HfTiPtS₆ (P3m1, no. 156) | DFT (LDA) | volume of the conventional unit cell 166.7 Å³ | number of formula units Z 1 | volume per atom 18.52 Å³
Sc₆Rh₂Pd (Fmmm, no. 69) | DFT (r2SCAN) | volume of the conventional unit cell (36 atoms) 704.5 Å³